First-principles data

Formula, Space group, Functional, Highest polar LO phonon frequency [cm-1]
BaPd(IO3)4, P1, DFT-r2SCAN, 816
La4N2Te2Se, C2/m, r2SCAN and r2SCAN+rVV10, 569
Ti(PO4)F, C2/c, DFT-r2SCAN, 1214
Ca3Si2P4, P21/c, DFT-r2SCAN, 516
Cu2ZnSnS4, P-42c, DFT-r2SCAN, 357
Li2AgSb, F-43m, DFT-r2SCAN, 305
ordered Mg0.5Cd0.25Zn0.25O, I-42m, DFT-r2SCAN, 631
ordered BaSe0.75S0.25, R-3m, r2SCAN and r2SCAN+rVV10, 234
PbCl2-type BaBrCl, Pnma, r2SCAN and r2SCAN+rVV10, 189
ordered SnTe0.25S0.75, Pm, r2SCAN and r2SCAN+rVV10, 296
PdCrO4, Cmmm, r2SCAN+U and HSE06, 819
NiTiTaO6, P42nm, r2SCAN+U and HSE06, 798
SrAl2Te4, P4/nbm, r2SCAN and r2SCAN+rVV10, 370
CrPSeS3, C2/m, r2SCAN+rVV10 and HSE06, 604
GaPSe3S, P1, r2SCAN and r2SCAN+rVV10, 531
alpha-AgF2, Pbca, r2SCAN and HSE06, 532